{"formula": "tetragonal Mn3Pd12Al", "sg": "P4/mmm, no. 123", "xc": "r2SCAN meta-GGA", "energy above hull [meV/atom]": 16, "cohesive energy [eV/atom]": 4.33, "states at Fermi level [per eV per atom]": 0.86, "unenhanced Sommerfeld coefficient [mJ/(mol K²)]": 32.3, "density [g/cm³]": 10.33}
{"formula": "monoclinic Ca4Ni4Ga", "sg": "C2/m, no. 12", "xc": "r2SCAN meta-GGA", "energy above hull [meV/atom]": 16, "cohesive energy [eV/atom]": 3.53, "states at Fermi level [per eV per atom]": 0.51, "unenhanced Sommerfeld coefficient [mJ/(mol K²)]": 10.80, "density [g/cm³]": 4.24}
{"formula": "rhombohedral Ti3PtC", "sg": "R-3c, no. 167", "xc": "r²SCAN, harmonic, at constant volume", "harmonic heat capacity at 298 K by r2SCAN [J/(mol K)]": 103.5}
{"formula": "monoclinic Pd8AuAl2", "sg": "C2/m, no. 12", "xc": "r2SCAN meta-GGA", "energy above hull [meV/atom]": 0.0, "cohesive energy [eV/atom]": 4.45, "states at Fermi level [per eV per atom]": 0.42, "unenhanced Sommerfeld coefficient [mJ/(mol K²)]": 10.8, "density [g/cm³]": 11.18, "formation energy with spin-orbit coupling [eV/atom]": -0.501}
{"formula": "RaCoAm2S5", "sg": "I4/mcm", "xc": "r2SCAN meta-GGA", "energy above hull [meV/atom]": 14, "cohesive energy [eV/atom]": 4.58, "states at Fermi level [per eV per atom]": 0.71, "unenhanced Sommerfeld coefficient [mJ/(mol K²)]": 15.03, "density [g/cm³]": 7.46, "formation energy with spin-orbit coupling [eV/atom]": -1.773}
{"formula": "anti-NiAs-type niobium nitride (NbN)", "case": "at 2.5 gigapascals", "experiment": "NbN (cubic, Fm-3m) at ambient pressure: heat capacity = 45 J/(mol K); NbN (fcc, Fm-3m) at ambient pressure: linear thermal expansion coefficient = 10.1 10⁻⁶/K; NbN (phase not stated) at ambient pressure: linear thermal expansion coefficient = 10.1 10⁻⁶/K (293 to 543 K)", "xc": "PET-OMAD-S (machine-learned potential)", "lowest optical phonon at the zone centre (negative if imaginary) [cm⁻¹]": 188.7, "mean linear thermal expansion coefficient at 300 K [10⁻⁶/K]": 5.662, "thermal expansion coefficient across the c axis at 300 K [10⁻⁶/K]": 8.380, "thermal expansion coefficient along the c axis at 300 K [10⁻⁶/K]": 0.225, "mean Grüneisen parameter at 300 K": 1.744, "heat capacity at constant pressure at 300 K [J/(mol K)]": 37.38}
{"formula": "amorphous Ta95Hf5 oxide", "xc": "r²SCAN+rVV10", "remark": "a learned potential made the glass", "vibrational entropy at 300 K [k_B per atom]": 2.42, "zero-point energy [meV/atom]": 71.8}
{"formula": "V3Ni", "sg": "Pm-3n", "xc": "r2SCAN meta-GGA", "lowest optical phonon at the zone centre (negative if imaginary) [cm⁻¹]": 144.0, "mean linear thermal expansion coefficient at 300 K [10⁻⁶/K]": 7.159, "mean Grüneisen parameter at 300 K": 1.472, "heat capacity at constant pressure at 300 K [J/(mol K)]": 95.44, "entropy at 298.15 K [J/(mol K)]": 108.12}
{"formula": "amorphous Ge20Se50Te30", "xc": "r²SCAN+rVV10", "remark": "a learned potential made the glass", "vibrational entropy at 300 K [k_B per atom]": 5.28, "zero-point energy [meV/atom]": 24.6}
{"formula": "trigonal Fe2CoNi3", "sg": "P-3m1, no. 164", "xc": "PBEsol+DMFT", "electronic heat capacity coefficient γ [mJ/(mol K²)]": 107.28}
{"formula": "cubic NbMnIrAl", "sg": "F-43m, no. 216", "xc": "r2SCAN meta-GGA", "energy above hull [meV/atom]": 56, "cohesive energy [eV/atom]": 5.64, "states at Fermi level [per eV per atom]": 0.02, "unenhanced Sommerfeld coefficient [mJ/(mol K²)]": 0.20, "density [g/cm³]": 10.81, "formation energy with spin-orbit coupling [eV/atom]": -0.540}
{"formula": "tetragonal Rh2Au3", "sg": "I4/mmm, no. 139", "xc": "PBEsol+DMFT", "electronic heat capacity coefficient γ [mJ/(mol K²)]": 28.330}